At the r2SCAN+rVV10 level, monoclinic Cs2SnAsH (P2_1/m, No. 11) shows a minimum Sn–H interatomic distance of 1.84 Å, a minimum Sn–As interatomic distance of 2.71 Å and a minimum Cs–H interatomic distance of 2.87 Å.